formula; space group; method; hole Fröhlich coupling constant; Fröhlich coupling constant αe
Ga3CuAs2Te2; No. 115; r²SCAN; 0.13; 0.050